Rb1 Sb1 Sr1 (Pnma) by r2SCAN+rVV10 => effective mass of electrons along the crystallographic a axis 0.21 m₀, electron effective mass along b 0.24 m₀, electron m* (∥ c) 0.25 m₀
orthorhombic europic fluoride by r2SCAN => electron m* (∥ c) 36 m₀